DFT results

valentinite (Sb₂O₃) was studied in r²SCAN, where its strongest Raman line equals 302 cm-1, its strongest Raman line percent of area equals 37, its strongest Raman line efficiency equals 900 ×10⁻⁹ per cm per sr, its total Raman efficiency equals 2400 ×10⁻⁹ per cm per sr and its mean electronic permittivity equals 4.77.
Ca2VO3(AsO4) (Cm) was studied in r²SCAN, where its strongest Raman line equals 892 cm-1, its strongest Raman line percent of area equals 28, its strongest Raman line efficiency equals 140 ×10⁻⁹ per cm per sr, its total Raman efficiency equals 490 ×10⁻⁹ per cm per sr and its mean electronic permittivity equals 3.16.
HgGa4P4Se (R3m) was studied in r²SCAN, where its strongest Raman line equals 129 cm-1, its strongest Raman line percent of area equals 35, its strongest Raman line efficiency equals 990 ×10⁻⁹ per cm per sr, its total Raman efficiency equals 2800 ×10⁻⁹ per cm per sr and its mean electronic permittivity equals 9.78.
InMgAgF₆ (P4₂nm, #102) was studied in r²SCAN, where its strongest Raman line equals 521 cm-1, its strongest Raman line percent of area equals 43, its strongest Raman line efficiency equals 30 ×10⁻⁹ per cm per sr, its total Raman efficiency equals 69 ×10⁻⁹ per cm per sr and its mean electronic permittivity equals 2.34.